Task: estimate the G0W0+BSE result for CoCaNaH₆ (F4̄3m, #216).
Answer: n(589 nm) with excitonic effects 1.976

Q: What does HSE06+BSE give for HgB₂GeO₆ (R3̄, #148)?
A: The n(589 nm) with excitonic effects is 1.998.